DFT results

According to MACE-MPA-0 (machine-learned potential), Pb2RuLiO6 (I4/m, #87) (remark: doubtful: it relaxed to a cell whose proportions differ from the given one's by over 8%) has a cell volume (20 atoms) of 257.3 Å³. According to GGA-PBEsol, Rb3Cs (Fm-3m, #225) has a unit cell volume of 1454 Å³ and a number of formula units Z of 4. According to PET-OMat-S (machine-learned potential), RhIrNiW (I-4m2, #119) has a unit cell volume (Z = 2) of 110.7 Å³. At the HSE level, Ir8CoRu (P4/m) shows a unit cell volume (Z = 1) of 135.5 Å³.